| Formula | System | Theory | Remark | Result |
|---|---|---|---|---|
| a-Al0.25Hf0.125O0.625 | As-on-Al substitution (As_Al) | HSE06 | this method failed its lab check; a learned potential made the glass | standard deviation of the (+2/+1) trap level above EV among sites 0.46 eV; standard deviation of the (+1/0) trap level above EV among sites 0.35 eV; standard deviation of the (0/-1) trap level above EV among sites 0.31 eV; standard deviation of the (+2/0) trap level above EV among sites 0.35 eV |
| a-Y0.4O0.6 | W-on-Y substitution (W_Y) | HSE06 | this method failed its lab check; a learned potential made the glass | standard deviation of the (+3/+2) trap level above EV among sites 0.30 eV; standard deviation of the (+2/+1) trap level above EV among sites 0.26 eV; standard deviation of the (+1/0) trap level above EV among sites 0.37 eV; standard deviation of the (0/-1) trap level above EV among sites 0.36 eV; standard deviation of the (+2/0) trap level above EV among sites 0.14 eV; standard deviation of the (+1/-1) trap level above EV among sites 0.19 eV |
| amorphous SnO2 | holes trapped by the film itself | HSE06 | this method failed its lab check; a learned potential made the glass | standard deviation of the (+2/+1) trap level above EV among sites 0.32 eV; standard deviation of the (+1/0) trap level above EV among sites 0.16 eV; standard deviation of the (+2/0) trap level above EV among sites 0.17 eV |
| a-In0.4O0.6 | Y-on-In substitution (Y_In) | HSE06 | this method failed its lab check; a learned potential made the glass; the carrier often lies away from the defect | standard deviation of the (+1/0) trap level above EV among sites 0.19 eV |